[PET-OMAD-S (machine-learned potential)] RuSbS (P21/c): lowest optical-branch frequency at the BZ center (negative for an imaginary mode) = 102.9 1/cm, isotropically averaged linear thermal expansion coefficient (TEC) at room temperature = 6.497 ppm/°C, Grüneisen parameter at room temperature = 1.332, isobaric heat capacity at room temperature = 67.38 J/(mol K), S(298.15 K) = 77.91 J/(mol K)
[PET-OMAD-S (machine-learned potential)] ordered In0.25Al0.75P0.75As0.25 (Pmm2): lowest optical-branch frequency at the BZ center (negative for an imaginary mode) = 65.94 1/cm, isotropically averaged linear thermal expansion coefficient (TEC) at room temperature = 3.443 ppm/°C, Grüneisen parameter at room temperature = 0.475, isobaric heat capacity at room temperature = 43.28 J/(mol K), S(298.15 K) = 52.38 J/(mol K)
[GGA-PBEsol] ordered CdS0.5Te0.5 (P3m1): lowest optical-branch frequency at the BZ center (negative for an imaginary mode) = 30.22 1/cm, isotropically averaged linear thermal expansion coefficient (TEC) at room temperature = 4.397 ppm/°C, linear thermal expansivity normal to the c-axis at room temperature = 6.626 ppm/°C, CTE ∥ c at room temperature = -0.060 ppm/°C, Grüneisen parameter at room temperature = 0.472, isobaric heat capacity at room temperature = 47.82 J/(mol K)
[PET-OMAD-S (machine-learned potential)] CaLuS2 (P4/mmm): lowest optical-branch frequency at the BZ center (negative for an imaginary mode) = 88.90 1/cm, isotropically averaged linear thermal expansion coefficient (TEC) at room temperature = 11.27 ppm/°C, linear thermal expansivity normal to the c-axis at room temperature = 10.49 ppm/°C, CTE ∥ c at room temperature = 12.84 ppm/°C, Grüneisen parameter at room temperature = 1.322, isobaric heat capacity at room temperature = 93.56 J/(mol K)
[PET-OMAD-S (machine-learned potential)] MgCrO4 (Cmcm): lowest optical-branch frequency at the BZ center (negative for an imaginary mode) = 125.2 1/cm, isotropically averaged linear thermal expansion coefficient (TEC) at room temperature = 12.76 ppm/°C, Grüneisen parameter at room temperature = 0.947, isobaric heat capacity at room temperature = 108.30 J/(mol K), S(298.15 K) = 105.78 J/(mol K)
[r²SCAN] TaAl (Cmmm): lowest optical-branch frequency at the BZ center (negative for an imaginary mode) = 199.4 1/cm, isotropically averaged linear thermal expansion coefficient (TEC) at room temperature = 7.149 ppm/°C, Grüneisen parameter at room temperature = 1.555, isobaric heat capacity at room temperature = 46.32 J/(mol K), S(298.15 K) = 58.04 J/(mol K) [experiment: TaAl (phase not stated): linear thermal expansion coefficient 11.43 10⁻⁶/K]
[GGA-PBEsol] BaAgSeF (P4/nmm): lowest optical-branch frequency at the BZ center (negative for an imaginary mode) = 54.87 1/cm, isotropically averaged linear thermal expansion coefficient (TEC) at room temperature = 20.69 ppm/°C, Grüneisen parameter at room temperature = 1.850, isobaric heat capacity at room temperature = 99.16 J/(mol K), S(298.15 K) = 163.64 J/(mol K)
[GGA-PBEsol] NaInO2 (R-3m): lowest optical-branch frequency at the BZ center (negative for an imaginary mode) = 146.7 1/cm, isotropically averaged linear thermal expansion coefficient (TEC) at room temperature = 13.97 ppm/°C, linear thermal expansivity normal to the c-axis at room temperature = 10.31 ppm/°C, CTE ∥ c at room temperature = 21.30 ppm/°C, Grüneisen parameter at room temperature = 1.433, isobaric heat capacity at room temperature = 85.52 J/(mol K)